Calculated properties

With the RPA on the bulk modulus (on r²SCAN's orbitals), we obtain for ZrGeO4 [I41/a] a bulk modulus by the RPA of 236 GPa. Experimentally, ZrGeO4 (I41/a) has a bulk modulus of 238 GPa. With the RPA on the bulk modulus (on r²SCAN's orbitals), we obtain for NiAgBi2 [#164] a bulk modulus by the RPA of 78.3 GPa. Calculations on Mo2O3 (molybdenum(III) oxide) [#60] with the RPA on the bulk modulus (on r²SCAN's orbitals) yield a bulk modulus by the RPA of 295 GPa. With the RPA on the bulk modulus (on r²SCAN's orbitals), we obtain for Ag2Au3 [#83] a bulk modulus by the RPA of 135 GPa.